| Compound | Space group | Theory | Result |
|---|---|---|---|
| KRbAl2S4 | Pm | HSE | unit-cell volume 251.5 Å³; number of formula units Z 1 |
| Sr$_3$Ti$_2$PbO$_9$ | No. 123 | GGA-PBE | unit-cell volume (15 atoms) 200.4 Å³ |
| BaCu$_2$Ni | No. 160 | OFR2 | unit cell volume (hexagonal axes, 12 atoms) 240.0 Å³ |
| FeGa$_3$ | No. 136 | MS2 | cell volume V (16 atoms) 245.8 Å³ |
| Ba$_3$Gd$_2$O$_7$ | No. 139 | r²SCAN | unit-cell volume (Z = 2) 427.0 Å³ |
| SrRhO$_6$I | No. 149 | HSE | unit cell volume 125.5 Å³; number of formula units Z 1 |
| Mg13Ni12Al4 | I-43m | GGA-PBE | conventional cell volume 871.7 Å³; number of atoms in the cell 58 |
| NbAs2 | C2/m | GGA-PBE | unit cell volume (12 atoms) 221.6 Å³ |
| ZrTi2Nb6 | C2/m | r²SCAN | volume of the conventional unit cell (Z = 2) 329.8 Å³ |
| ZrPd5In4 | P4/mmm | PET-MAD-S 1.6 (machine-learned potential) | cell volume V 179.3 Å³; number of formula units Z 1 |
| ordered In$_{0.8}$Al$_{0.2}$P$_{0.4}$As$_{0.6}$ | No. 160 | r²SCAN | cell volume (hexagonal axes, 30 atoms) 786.0 Å³; volume per atom 26.20 Å³ |
| cubic Na$_3$SbSe$_4$ | No. 217 | revPBE | unit cell volume 466.0 Å³; number of atoms in the cell 16 |
| Cu$_2$Zn$_2$VW$_3$O$_{16}$ | No. 3 | r²SCAN | unit-cell volume (Z = 1) 252.0 Å³; volume per atom 10.50 Å³ |
| TeMoN$_3$F$_3$ | No. 8 | rev-vdW-DF2 | conventional cell volume 354.3 Å³; number of formula units Z 2 |
| AuSbSn | No. 166 | BEEF-vdW | unit-cell volume (hexagonal axes, Z = 6) 509.2 Å³ |
| CsAu$_3$Se$_2$ | No. 164 | r²SCAN | unit cell volume (6 atoms) 189.1 Å³ |
| Sr$_2$SnGeO$_6$ | No. 12 | MACE-MPA-0 (machine-learned potential) | cell volume V 250.8 Å³; number of formula units Z 2 |
| Mo4CoGaSe8 | F-43m | PET-OMat-S (machine-learned potential) | conventional cell volume (56 atoms) 1144 Å³ |
| CuGaO$_2$ | No. 156 | r2SCAN+D3(BJ)-ATM | conventional cell volume (4 atoms) 47.24 Å³; volume per atom 11.81 Å³ |
| InN | P-6m2 | DFT-LDA | cell volume V 25.17 Å³; number of formula units Z 1 |
| La$_2$ZnSi | No. 225 | optB88-vdW | volume of the unit cell (16 atoms) 411.6 Å³; volume per atom 25.72 Å³ |
| NaInS$_2$ | No. 164 | DFT-LDA | conventional cell volume (Z = 1) 80.42 Å³ |
| CePdSn | No. 62 | r²SCAN | unit cell volume 285.1 Å³; number of formula units Z 4 |
| SrCaSn2O6 | Fm-3m | PET-OMAD-S (machine-learned potential) | volume of the conventional unit cell (40 atoms) 527.3 Å³ |